Calculated properties

crystal & space group & method & result \\
\hline
AgCo2F6 & P-1 & hybrid DFT (HSE06) & maximum absolute site-projected moment within Co spheres 2.64 μ_B; maximum absolute site-projected moment within Ag spheres 0.58 μ_B \\
CaMoF5 & P2_1/c & hybrid DFT (HSE06) & maximum absolute site-projected moment within Mo spheres 1.69 μ_B \\
CaRuO4 & P-1 & hybrid DFT (HSE06) & maximum absolute site-projected moment within Ru spheres 0.84 μ_B; maximum absolute site-projected moment within O spheres 0.28 μ_B \\
SrFe3(PO4)3 & Imma & hybrid DFT (HSE06) & maximum absolute site-projected moment within Fe spheres 4.07 μ_B \\
Mg6AlO8 & Fm-3m & hybrid DFT (HSE06) & maximum absolute site-projected moment within O spheres 0.14 μ_B \\
Lu2MgFeO6 & P-1 & hybrid DFT (HSE06) & maximum absolute site-projected moment within Fe spheres 3.25 μ_B; maximum absolute site-projected moment within O spheres 0.12 μ_B \\
Mg14NiVO16 & P4/mmm & hybrid DFT (HSE06) & maximum absolute site-projected moment within V spheres 2.19 μ_B; maximum absolute site-projected moment within Ni spheres 1.69 μ_B \\
Ba2CuMgSb2F14 & P-1 & hybrid DFT (HSE06) & maximum absolute site-projected moment within Cu spheres 0.81 μ_B \\
AcH2F6 & C2/m & hybrid DFT (HSE06) & maximum absolute site-projected moment within F spheres 0.49 μ_B \\
Ca4MnN4 & Pnma & hybrid DFT (HSE06) & maximum absolute site-projected moment within Mn spheres 0.85 μ_B \\
K2FeSnCl6 & P-1 & hybrid DFT (HSE06) & maximum absolute site-projected moment within Fe spheres 3.59 μ_B \\
Cs2NaMo3F12 & R-3m & hybrid DFT (HSE06) & maximum absolute site-projected moment within Mo spheres 1.69 μ_B \\